Calculated properties

formula	symmetry	case	functional	E_vac − E_VBM [eV]
zinc silicate phase IV(001)	-	top layer 2 O, then Zn, from the bulk band edges	DFT-HSE06	8.5
Ga2SSe2	Cm	(010) surface, 7.5 Å film	DFT (LDA)	6.0
Pb3SeTe2(100)	Pmmn, orthorhombic	8.9-Å-thick slab	DFT (LDA)	4.8
SrMgCoF6(10-10)	P-31c, trigonal	top layer a half layer of Sr2F4, then MgCo, from the bulk band edges	DFT-HSE06	6.7
HfSn2Se4(110)	Pbam, orthorhombic	-	r2SCAN+rVV10	4.8
MgScGa	-	(110) film, about 9 Å thick	DFT-HSE06	4.2
K4TaNb3O8F8	P2/c	(001) surface	DFT-r2SCAN	4.9
post-titanite CaGe2O5(010)	-	top layer a half layer of Ge2O2, then O, from the bulk band edges	DFT-r2SCAN	8.4
Nb2O2F3	C2/c	(001) surface, ending in F over O, from the bulk band edges	DFT-HSE06	4.4
Cu2Al2SeS3(20-1)	C2, monoclinic	top layer S, then Al, from the bulk band edges	DFT-HSE06	6.3
lanthanum iodide	-	sheet	DFT-PBEsol	5.9
CuAlSeS(11-1)	Cc, monoclinic	top layer Se, then Al, Se and Al, from the bulk band edges	DFT-r2SCAN	5.6
Sr3Ga2P4(101)	C2/c, monoclinic	top layer Ga, then P, from the bulk band edges	DFT-r2SCAN	3.7
K2NiF4-type dicalcium silicate(100)	-	8.9-Å-thick slab	DFT-HSE06	4.9
Li8Bi2PdO10(001)	C2/m, monoclinic	top layer Li, then O, from the bulk band edges	DFT-HSE06	6.4